Compound & Space group & Theory & Electron DOS effective mass [mₑ] & 300 K effective density of conduction-band states NC [cm⁻³] & Spacing of the two lowest conduction bands in the spin channel of the CBM [eV] & Hole effective mass [mₑ] & Hole DOS effective mass [mₑ] & NV (300 K) [cm⁻³] \\
\hline
Ba₂PaOsO₈ & P1̄, no. 2 & r2SCAN & 4.9 & 2.7e+20 & 0.14 & 2.4 & 5.7 & 3.4e+20 \\